r²SCAN run on MoPt3 (space group Pm-3m, cubic), (001) in-plane biaxial strain of +1.5%, no out-of-plane cell relaxation finished: magnetization M = 0.5 μB/atom
r²SCAN run on Hf4TiN5 (space group R-3m, rhombohedral) finished: magnetization M = 0.0 μB/atom
r²SCAN+U run on Rb3Co2F7 (space group I4/mmm) finished: magnetization M = 0.0 μB/atom
MS0 run on V2NbFe (space group P4/mmm, tetragonal) (remark: doubtful) finished: magnetization M = 0.1 μB/atom
r²SCAN run on Cu2CdZn3Ga2S8 (space group P1, triclinic) finished: magnetization M = 0.0 μB/atom
r²SCAN run on Sr2FeO3H (space group Immm, orthorhombic) finished: magnetization M = 0.6 μB/atom
r²SCAN+U+rVV10 run on Ag6MnBr12 (space group R-3, rhombohedral) finished: magnetization M = 0.2 μB/atom
r²SCAN run on MnZn5 (space group Amm2, orthorhombic) finished: magnetization M = 0.0 μB/atom
r²SCAN run on La2CoPN (space group P21/m, monoclinic) finished: magnetization M = 0.0 μB/atom
r²SCAN run on La5Ag2Zn (space group I4/mcm, tetragonal) finished: magnetization M = 0.1 μB/atom
r²SCAN run on Co2RuInC (space group P4/mmm, tetragonal) finished: magnetization M = 0.0 μB/atom
r²SCAN+rVV10 run on GeSiSe4 (space group I-4, tetragonal) finished: magnetization M = 0.0 μB/atom
rMS-RPBEl run on Fe5Co (space group P2/m, monoclinic) finished: magnetization M = 2.3 μB/atom
r²SCAN+U+rVV10 run on caesium manganese bromide (space group P63/mmc, hexagonal) finished: magnetization M = 0.0 μB/atom
r²SCAN run on Fe4Pt3 (space group I4/mmm, tetragonal) finished: magnetization M = 1.9 μB/atom
r²SCAN run on Sc6CoNi (space group Pmmm, orthorhombic) (remark: doubtful) finished: magnetization M = 0.6 μB/atom